First-principles data

Within DFT (PBEsol), BaMn2Sb2 (I4/mmm) (remark: not the ground state) is found to have a volume of the conventional unit cell of 247.1 Å³ and a number of atoms in the cell of 10.

silver cyanate (P21/m) was studied in rev-vdW-DF2, where its volume of the conventional unit cell equals 122.2 Å³, its number of formula units Z equals 2 and its volume per atom equals 15.27 Å³.